MnGaAl3 [Imma], +0.75% biaxial strain in the (001) plane | PBEsol | near-Fermi-level density of states (DOS, window half-width ≈ 0.2 eV): 0.426 states/eV per atom | spin polarization near the Fermi level: -1.54 % | highest spin moment of any atom: 0.691 μ_B | strain energy Es: 1.283 meV atom⁻¹ | half-trace of the in-plane stress tensor (compression negative): 1.857 GPa